DFT results

r2SCAN gives CuAu-ordered copper indium disulfide an electron DOS effective mass of 0.090 mₑ, a conduction band effective density of states N_c at room temperature of 6.8e+17 cm^-3, an energy separation between the two lowest conduction bands of 1.88 eV, a hole mass of 0.92 mₑ, a valence-band density-of-states effective mass of 2.2 mₑ and a hole effective density of states (Nv) at room temperature of 8.2e+19 cm^-3. As measured, CuInS2 (roquesite, I-42d) has a hole mass of 1.3 m_e (Hall effect). r2SCAN predicts that CaCuSbSe3 [P2_1/m, no. 11] has an electron DOS effective mass of 0.81 mₑ, a conduction band effective density of states N_c at room temperature of 1.8e+19 cm^-3, an energy separation between the two lowest conduction bands of 0.37 eV, a hole mass of 1.2 mₑ, a valence-band density-of-states effective mass of 4.8 mₑ and a hole effective density of states (Nv) at room temperature of 2.6e+20 cm^-3. r2SCAN gives spinel Y2MgS4 [Fd-3m, no. 227] an electron DOS effective mass of 0.47 mₑ, a conduction band effective density of states N_c at room temperature of 8e+18 cm^-3, an energy separation between the two lowest conduction bands of 0.41 eV, a hole mass of 1.3 mₑ, a valence-band density-of-states effective mass of 3.0 mₑ and a hole effective density of states (Nv) at room temperature of 1.3e+20 cm^-3. r2SCAN gives IrAsS [Pca2_1, no. 29] an electron DOS effective mass of 0.65 mₑ, a conduction band effective density of states N_c at room temperature of 1.3e+19 cm^-3, an energy separation between the two lowest conduction bands of 0.67 eV, a hole mass of 0.78 mₑ, a valence-band density-of-states effective mass of 3.1 mₑ and a hole effective density of states (Nv) at room temperature of 1.4e+20 cm^-3. r2SCAN+rVV10 predicts that LaSb3Se6 [P2_1/m, no. 11] has an electron DOS effective mass of 0.57 mₑ, a conduction band effective density of states N_c at room temperature of 1.1e+19 cm^-3, an energy separation between the two lowest conduction bands of 0.23 eV, a hole mass of 1.2 mₑ, a valence-band density-of-states effective mass of 1.5 mₑ and a hole effective density of states (Nv) at room temperature of 4.8e+19 cm^-3. r2SCAN+rVV10 predicts that C12H16N2O5S [P-1, no. 2] has an electron DOS effective mass of 5.5 mₑ, a conduction band effective density of states N_c at room temperature of 3.2e+20 cm^-3, an energy separation between the two lowest conduction bands of 0.09 eV, a hole mass of 11 mₑ, a valence-band density-of-states effective mass of 10 mₑ and a hole effective density of states (Nv) at room temperature of 8.4e+20 cm^-3. r2SCAN predicts that LiCuF5 [C2/c] has an electron DOS effective mass of 6.0 mₑ, a conduction band effective density of states N_c at room temperature of 3.7e+20 cm^-3, a separation between the lowest conduction band and the next one of the same spin of 0.06 eV, a hole mass of 0.72 mₑ, a valence-band density-of-states effective mass of 5.0 mₑ and a hole effective density of states (Nv) at room temperature of 2.8e+20 cm^-3. r2SCAN predicts that K2ReH9 (potassium enneahydridorhenate) [P-62m, no. 189] has an electron DOS effective mass of 9.0 mₑ, a conduction band effective density of states N_c at room temperature of 6.8e+20 cm^-3, an energy separation between the two lowest conduction bands of 0.03 eV, a hole mass of 9.7 mₑ, a valence-band density-of-states effective mass of 12 mₑ and a hole effective density of states (Nv) at room temperature of 1.1e+21 cm^-3. r2SCAN predicts that CsK2OsO4 [I-4m2, no. 119] has an electron DOS effective mass of 7.7 mₑ, a conduction band effective density of states N_c at room temperature of 5.4e+20 cm^-3, a separation between the lowest conduction band and the next one of the same spin of 0.21 eV, a hole mass of 37 mₑ, a valence-band density-of-states effective mass of 21 mₑ and a hole effective density of states (Nv) at room temperature of 2.5e+21 cm^-3. r2SCAN+U gives BaLa2Cr2TiO9 [Cmmm, no. 65] an electron DOS effective mass of 10 mₑ, a conduction band effective density of states N_c at room temperature of 8.1e+20 cm^-3, a separation between the lowest conduction band and the next one of the same spin of 0.08 eV, a hole mass of 4.2 mₑ, a valence-band density-of-states effective mass of 5.4 mₑ and a hole effective density of states (Nv) at room temperature of 3.1e+20 cm^-3. r2SCAN+rVV10 predicts that Ba8AuBi5 [I-4, no. 82] has an electron DOS effective mass of 6.3 mₑ, a conduction band effective density of states N_c at room temperature of 3.9e+20 cm^-3, an energy separation between the two lowest conduction bands of 0.05 eV, a hole mass of 1.1 mₑ, a valence-band density-of-states effective mass of 2.5 mₑ and a hole effective density of states (Nv) at room temperature of 1e+20 cm^-3. r2SCAN gives SrPdF4 [Fddd] an electron DOS effective mass of 12 mₑ, a conduction band effective density of states N_c at room temperature of 1e+21 cm^-3, an energy separation between the two lowest conduction bands of 0.00 eV, a hole mass of 10 mₑ, a valence-band density-of-states effective mass of 13 mₑ and a hole effective density of states (Nv) at room temperature of 1.2e+21 cm^-3. r2SCAN predicts that RbCa(NH2)3 [C2/c, no. 15] has an electron DOS effective mass of 0.47 mₑ, a conduction band effective density of states N_c at room temperature of 8.2e+18 cm^-3, an energy separation between the two lowest conduction bands of 2.30 eV, a hole mass of 2.3 mₑ, a valence-band density-of-states effective mass of 3.2 mₑ and a hole effective density of states (Nv) at room temperature of 1.5e+20 cm^-3. r2SCAN+rVV10 gives C2H2BNF4 [P2_1, no. 4] an electron DOS effective mass of 18 mₑ, a conduction band effective density of states N_c at room temperature of 1.9e+21 cm^-3, an energy separation between the two lowest conduction bands of 0.00 eV, a hole mass of 6.2 mₑ, a valence-band density-of-states effective mass of 5.9 mₑ and a hole effective density of states (Nv) at room temperature of 3.6e+20 cm^-3. r2SCAN predicts that K6CdF8 [Fm-3m, no. 225] has an electron DOS effective mass of 0.62 mₑ, a conduction band effective density of states N_c at room temperature of 1.2e+19 cm^-3, an energy separation between the two lowest conduction bands of 2.49 eV, a valence-band density-of-states effective mass of 30 mₑ, a hole effective density of states (Nv) at room temperature of 4.2e+21 cm^-3 and an energy separation between the two highest valence bands of 0.00 eV. r2SCAN+rVV10 gives C10H15LiO2S [P-1, no. 2] an electron DOS effective mass of 9.6 mₑ, a conduction band effective density of states N_c at room temperature of 7.4e+20 cm^-3, an energy separation between the two lowest conduction bands of 0.13 eV, a hole mass of 41 mₑ, a valence-band density-of-states effective mass of 18 mₑ and a hole effective density of states (Nv) at room temperature of 1.9e+21 cm^-3. r2SCAN+U+rVV10 gives CoSbO2Br [P2_1/m, no. 11] an electron DOS effective mass of 11 mₑ, a conduction band effective density of states N_c at room temperature of 9.2e+20 cm^-3, a separation between the lowest conduction band and the next one of the same spin of 0.00 eV, a hole mass of 1.1 mₑ, a valence-band density-of-states effective mass of 1.5 mₑ and a hole effective density of states (Nv) at room temperature of 4.7e+19 cm^-3. r2SCAN+rVV10 gives K2GeP2 [Ibam, no. 72] an electron DOS effective mass of 1.9 mₑ, a conduction band effective density of states N_c at room temperature of 6.4e+19 cm^-3, an energy separation between the two lowest conduction bands of 0.14 eV, a hole mass of 1.3 mₑ, a valence-band density-of-states effective mass of 1.9 mₑ and a hole effective density of states (Nv) at room temperature of 6.8e+19 cm^-3. r2SCAN+rVV10 gives C6H5Cu2N5 [P2_1/c, no. 14] an electron DOS effective mass of 24 mₑ, a conduction band effective density of states N_c at room temperature of 3e+21 cm^-3, an energy separation between the two lowest conduction bands of 0.00 eV, a hole mass of 4.0 mₑ, a valence-band density-of-states effective mass of 6.0 mₑ and a hole effective density of states (Nv) at room temperature of 3.6e+20 cm^-3. r2SCAN+rVV10 gives CsNa2I3 [Immm] an electron DOS effective mass of 0.33 mₑ, a conduction band effective density of states N_c at room temperature of 4.8e+18 cm^-3, an energy separation between the two lowest conduction bands of 1.00 eV, a hole mass of 1.5 mₑ, a valence-band density-of-states effective mass of 1.8 mₑ and a hole effective density of states (Nv) at room temperature of 6e+19 cm^-3. r2SCAN+rVV10 gives TlLaSnBr6 [P-31c, no. 163] an electron DOS effective mass of 26 mₑ, a conduction band effective density of states N_c at room temperature of 3.2e+21 cm^-3, an energy separation between the two lowest conduction bands of 0.00 eV, a hole mass of 0.99 mₑ, a valence-band density-of-states effective mass of 0.93 mₑ and a hole effective density of states (Nv) at room temperature of 2.3e+19 cm^-3. r2SCAN+rVV10 predicts that Cs2Rb2CdP2 [R-3m, no. 166] has an electron DOS effective mass of 0.29 mₑ, a conduction band effective density of states N_c at room temperature of 3.9e+18 cm^-3, an energy separation between the two lowest conduction bands of 1.27 eV, a hole mass of 3.1 mₑ, a valence-band density-of-states effective mass of 7.3 mₑ and a hole effective density of states (Nv) at room temperature of 4.9e+20 cm^-3. r2SCAN+rVV10 predicts that C3H3N3S3 [P-1] has an electron DOS effective mass of 2.3 mₑ, a conduction band effective density of states N_c at room temperature of 8.6e+19 cm^-3, an energy separation between the two lowest conduction bands of 0.10 eV, a hole mass of 2.6 mₑ, a valence-band density-of-states effective mass of 4.2 mₑ and a hole effective density of states (Nv) at room temperature of 2.2e+20 cm^-3. r2SCAN+rVV10 gives C17H16N2O4S [P-1, no. 2] an electron DOS effective mass of 5.2 mₑ, a conduction band effective density of states N_c at room temperature of 3e+20 cm^-3, an energy separation between the two lowest conduction bands of 0.13 eV, a hole mass of 3.3 mₑ, a valence-band density-of-states effective mass of 4.6 mₑ and a hole effective density of states (Nv) at room temperature of 2.4e+20 cm^-3. r2SCAN+rVV10 gives In2Se2S [I4_1md, no. 109] an electron DOS effective mass of 0.25 mₑ, a conduction band effective density of states N_c at room temperature of 3e+18 cm^-3, an energy separation between the two lowest conduction bands of 0.90 eV, a hole mass of 0.82 mₑ, a valence-band density-of-states effective mass of 2.0 mₑ and a hole effective density of states (Nv) at room temperature of 7.2e+19 cm^-3. r2SCAN+rVV10 gives ordered Mg0.5Hg0.5Br [R-3m, no. 166] an electron DOS effective mass of 1.2 mₑ, a conduction band effective density of states N_c at room temperature of 3.4e+19 cm^-3, an energy separation between the two lowest conduction bands of 1.47 eV, a hole mass of 0.86 mₑ, a valence-band density-of-states effective mass of 2.9 mₑ and a hole effective density of states (Nv) at room temperature of 1.2e+20 cm^-3. r2SCAN predicts that half-Heusler VCoSn [F-43m, no. 216] has an electron DOS effective mass of 1.4 mₑ, a conduction band effective density of states N_c at room temperature of 4.2e+19 cm^-3, an energy separation between the two lowest conduction bands of 0.12 eV, a hole mass of 1.6 mₑ, a valence-band density-of-states effective mass of 6.9 mₑ and a hole effective density of states (Nv) at room temperature of 4.5e+20 cm^-3. r2SCAN predicts that ZnAl2SiO6 [C2/c, no. 15] has an electron DOS effective mass of 0.53 mₑ, a conduction band effective density of states N_c at room temperature of 9.7e+18 cm^-3, an energy separation between the two lowest conduction bands of 2.24 eV, a hole mass of 3.4 mₑ, a valence-band density-of-states effective mass of 7.6 mₑ and a hole effective density of states (Nv) at room temperature of 5.3e+20 cm^-3. r2SCAN gives Li2NpZrO6 [R3, no. 146] an electron DOS effective mass of 8.2 mₑ, a conduction band effective density of states N_c at room temperature of 5.9e+20 cm^-3, a separation between the lowest conduction band and the next one of the same spin of 0.00 eV, a valence-band density-of-states effective mass of 32 mₑ, a hole effective density of states (Nv) at room temperature of 4.6e+21 cm^-3 and an energy separation to the next valence band of the same spin of 0.57 eV. r2SCAN+rVV10 gives YBi3S6 [P2_1/m, no. 11] an electron DOS effective mass of 0.73 mₑ, a conduction band effective density of states N_c at room temperature of 1.6e+19 cm^-3, an energy separation between the two lowest conduction bands of 0.45 eV, a hole mass of 1.1 mₑ, a valence-band density-of-states effective mass of 1.2 mₑ and a hole effective density of states (Nv) at room temperature of 3.4e+19 cm^-3. r2SCAN+rVV10 predicts that Na2HgGeBr6 [R3] has an electron DOS effective mass of 2.9 mₑ, a conduction band effective density of states N_c at room temperature of 1.3e+20 cm^-3, an energy separation between the two lowest conduction bands of 1.65 eV, a hole mass of 8.3 mₑ, a valence-band density-of-states effective mass of 13 mₑ and a hole effective density of states (Nv) at room temperature of 1.1e+21 cm^-3. r2SCAN predicts that LiSbO3 (lithium metaantimonate) [Pnna, no. 52] has an electron DOS effective mass of 0.44 mₑ, a conduction band effective density of states N_c at room temperature of 7.3e+18 cm^-3, an energy separation between the two lowest conduction bands of 1.91 eV, a hole mass of 2.6 mₑ, a valence-band density-of-states effective mass of 3.4 mₑ and a hole effective density of states (Nv) at room temperature of 1.6e+20 cm^-3.